Calculated properties

With PBEsol, we obtain for BaSrIrNiO6 (space group #216) (remark: doubtful: the cell and its end members may not have kept one structure) an energy of mixing from Ba2IrNiO6 and Sr2IrNiO6 in the Fm-3m structure of 5.017 meV/atom.